First-principles data

At the PBEsol+DMFT level, tetragonal Hf$_2$Ti$_2$BiSb (space group #107) shows a highest long-lived on-site d-electron moment in the paramagnetic (PM) phase of 0.261 μB, a largest instantaneous d-shell magnetic moment of 1.673 μB and a quasiparticle mass enhancement of 1.233.

According to PBEsol+DMFT, FePd6Zn5 (space group C2/m) has a highest long-lived on-site d-electron moment in the paramagnetic (PM) phase of 2.766 μB and a largest instantaneous d-shell magnetic moment of 2.863 μB.

At the PBEsol+DMFT level, barium nickelate (BaNiO3) (space group Pm-3m) shows a highest long-lived on-site d-electron moment in the paramagnetic (PM) phase of 0.143 μB, a largest instantaneous d-shell magnetic moment of 1.250 μB and a quasiparticle mass enhancement of 1.201.

At the PBEsol+DMFT level, the (11-20) surface of Ir3Co (space group R-3m) (4.0 Å film) shows a highest long-lived on-site d-electron moment in the paramagnetic (PM) phase of 1.030 μB, a largest instantaneous d-shell magnetic moment of 1.744 μB and a quasiparticle mass enhancement of 1.824.

According to PBEsol+DMFT, the orthorhombic RhCoCuAl$_3$ (0 1 0) surface (space group #38) (6.2-Å-thick slab) has a highest long-lived on-site d-electron moment in the paramagnetic (PM) phase of 0.253 μB, a largest instantaneous d-shell magnetic moment of 1.370 μB and a quasiparticle mass enhancement of 1.284.

At the PBEsol+DMFT level, tetragonal TaCoNiGa (space group #131) shows a highest long-lived on-site d-electron moment in the paramagnetic (PM) phase of 0.406 μB, a largest instantaneous d-shell magnetic moment of 1.452 μB and a quasiparticle mass enhancement of 1.545.

According to PBEsol+DMFT, tetragonal MoO$_2$ (space group #136) (keeping the VO$_2$ lattice) has a highest long-lived on-site d-electron moment in the paramagnetic (PM) phase of 0.322 μB, a largest instantaneous d-shell magnetic moment of 1.683 μB and a quasiparticle mass enhancement of 1.393.

According to PBEsol+DMFT, trigonal Hf$_3$NbC$_2$Si$_2$ (space group #156) (+1.5% [1$\bar{1}$00] uniaxial strain) has a highest long-lived on-site d-electron moment in the paramagnetic (PM) phase of 0.137 μB, a largest instantaneous d-shell magnetic moment of 1.698 μB and a quasiparticle mass enhancement of 1.034.